Simulation summary

Task: estimate the DFT (r2SCAN) result for Sn2Li (space group P4/mmm, No. 123).
Answer: total spin moment per formula unit 0.00 μB

Task: estimate the r2SCAN+rVV10 result for Fe3Cr5 (space group Cmmm, No. 65) (remark: other calculations of this phase find no net moment).
Answer: total spin moment per formula unit 6.89 μB

Q: What does DFT (r2SCAN) give for Ba2Cl4O4 (space group Pmn21, No. 31)?
A: The total spin moment per formula unit is 0.00 μB.

Q: What does DFT (r2SCAN) give for CrLi3O8 (space group I-42m, No. 121) (remark: another spin order may be lower)?
A: The total spin moment per formula unit is 1.00 μB.

Task: estimate the rev-vdW-DF2 result for ReMoWNb (space group F-43m, No. 216).
Answer: total spin moment per formula unit 0.00 μB

Task: estimate the r2SCAN+rVV10 result for BiCd2Cs2Sb (space group Pmm2, No. 25).
Answer: total spin moment per formula unit 0.00 μB

Task: estimate the DFT (r2SCAN) result for CoSmGe2 (space group Cmcm, No. 63) (remark: 4f moments left out).
Answer: total spin moment per formula unit 0.00 μB

Q: What does DFT (r2SCAN) give for BaPO3 (space group P321, No. 150)?
A: The total spin moment per formula unit is 0.00 μB.

Task: estimate the r2SCAN+D4 result for B16PoSe15 (space group Cm, No. 8).
Answer: total spin moment per formula unit 0.00 μB

Task: estimate the DFT (PBE) result for SrAs (space group P-62m, No. 189).
Answer: total spin moment per formula unit 0.00 μB

Task: estimate the BLYP result for Co2MnSn (space group Fm-3m).
Answer: total spin moment per formula unit 5.06 μB

Q: What does DFT (r2SCAN) give for GaFePo2 (space group P2/c, No. 13)?
A: The total spin moment per formula unit is 0.00 μB.